Crystal, Theory, Result
ZnS(110) (F4̄3m) on an AlP(110) (F4̄3m) substrate, r²SCAN+rVV10, valence band offset (film relative to the substrate) -0.51 eV
"Zn₂SnO₄(001) (Imma) [spinel (100)] on a BaSnO₃(110) (Pm3̄m) substrate, coincidence cell 2", r²SCAN+rVV10 with HSE06 band edges, valence band offset (film relative to the substrate) 0.874 eV; conduction band offset (film relative to the substrate) 1.11 eV
P-4m2 InGaAs2(112) [zincblende (110)] on R3m MoS2(0001), r²SCAN+rVV10 with HSE06 band edges, valence band offset (film relative to the substrate) 0.57 eV; conduction band offset (film relative to the substrate) -0.28 eV
"Ca₃SiO(110) (Pnma) on a CaF₂(111) (Fm3̄m) substrate, coincidence cell 3", r²SCAN+rVV10 with HSE06 band edges, valence band offset (film relative to the substrate) 7.80 eV; conduction band offset (film relative to the substrate) -1.14 eV
P212121 Rb2S5(001) on P-3m1 La2O3(0001), r²SCAN+rVV10 with HSE06 band edges, valence band offset (film relative to the substrate) 0.63 eV; conduction band offset (film relative to the substrate) -1.88 eV
"BaWO₄(101) (I4₁/a) on a LaAlO₃(110) (Pm3̄m) substrate, coincidence cell 4", r²SCAN+rVV10 with HSE06 band edges, valence band offset (film relative to the substrate) -1.91 eV; conduction band offset (film relative to the substrate) -0.561 eV
CaF₂(110) (Fm3̄m) on a Ba₂OTe(001) (P4/nmm) substrate, r²SCAN+rVV10 with HSE06 band edges, valence band offset (film relative to the substrate) -5.05 eV; conduction band offset (film relative to the substrate) 2.03 eV
Lu₂WO₆(001) (P2/c) on a MgTiO₃(101̄4) (R3̄) substrate, r²SCAN+rVV10 with HSE06 band edges, valence band offset (film relative to the substrate) -0.0192 eV; conduction band offset (film relative to the substrate) -0.543 eV